Computed values

When orthorhombic Fe<sub>2</sub>PSn in Pmmn is calculated with r²SCAN, the calculated energy gap is 0.00 eV.

When monoclinic BiGaZr<sub>5</sub> in Pm is calculated with r²SCAN, the theoretical density is 7.75 g/cm3, the ΔE vs. competing phases is 40 meV/atom, the cohesion energy is 5.21 eV atom⁻¹ and the density of states at the Fermi level is 0.58 per eV per atom.

When orthorhombic AsLiMgO<sub>4</sub> in Pnma (T/K = 300) is calculated with r²SCAN, the phonon frequency below which 50% of the heat is carried is 65 cm-1 and the phonon frequency below which 90% of the heat is carried is 159 cm-1.

When monoclinic BHf<sub>4</sub>Ni in P2/m is calculated with r²SCAN, the net magnetic moment μ is 0.00 μ_B/atom.

When the Be vacancy (V<sub>Be</sub>) in chalcopyrite As<sub>2</sub>BeSn in I-42d (at the chemical potential limit most favorable to the defect) is calculated with r2SCAN with HSE06 band edges, the ΔE<sub>f</sub>(q = +3) with the Fermi energy at the VBM is 2.58 eV, the ΔE<sub>f</sub>(q = +2) with the Fermi energy at the VBM is 1.73 eV, the ΔE<sub>f</sub>(q = +1) with the Fermi energy at the VBM is 1.76 eV, the ΔE<sub>f</sub>(q = 0) with the Fermi energy at the VBM is 1.84 eV, the ΔE<sub>f</sub>(q = -1) with the Fermi energy at the VBM is 2.16 eV and the ΔE<sub>f</sub>(q = -2) with the Fermi energy at the VBM is 2.73 eV.

We ran r²SCAN on orthorhombic BEuLiS<sub>3</sub> in Pnma and found that its average Bader charge of Li is 0.90 e, its average Bader charge of Eu is 1.55 e, its average Bader charge of B is 1.66 e and its average Bader charge of S is -1.37 e.

We ran r2SCAN shifted to the HSE06 gap on monoclinic AmK<sub>4</sub>O<sub>4</sub> in C2/m and found that its long-wavelength refractive index is 1.91, its electronic part of the relative permittivity (ε<sub>el</sub>) is 3.63, its index of refraction at 589 nm is 1.89, its birefringence Δn at long wavelengths is 0.216, its 589 nm birefringence is 0.161 and its direct optical absorption onset E<sub>onset</sub> at 1 μm⁻¹ is 1.47 eV.

When holes in triclinic magnesium hexafluoroarsenate in P-1 is calculated with r2SCAN + spin-orbit coupling (remark: The holes are so heavy that they may hop rather than move in bands, which the calculation assumes), the thermoelectric power at 900 K and a carrier density of 1e+18 cm⁻³ is 948 μV K⁻¹, the thermoelectric power at 900 K and a carrier density of 1e+19 cm⁻³ is 750 μV K⁻¹, the thermoelectric power at 900 K and a carrier density of 1e+20 cm⁻³ is 552 μV K⁻¹ and the thermoelectric power at 900 K and a carrier density of 1e+21 cm⁻³ is 354 μV K⁻¹.